We ran PET-OMat-S (machine-learned potential) on VRuPtAu (Pmmm) and found that its unit cell volume (Z = 1) is 59.97 Å³ and its volume per atom is 14.99 Å³. We ran HSEsol+SOC on Ca3MgO (Pm-3m) and found that its unit cell volume (5 atoms) is 119.7 Å³.